Computed values

rhombohedral Y3Pd2Al7 (R-3m, no. 166)
functional: r2SCAN meta-GGA
small-sphere absorption in water over the 400–700 nm range: 13 μm²/μm³
small-sphere absorption in water over the 700–1350 nm range: 7.4 μm²/μm³

orthorhombic YIn (Cmcm, no. 63)
functional: r2SCAN meta-GGA
small-sphere absorption in water over the 400–700 nm range: 20 μm²/μm³
small-sphere absorption in water over the 700–1350 nm range: 7.6 μm²/μm³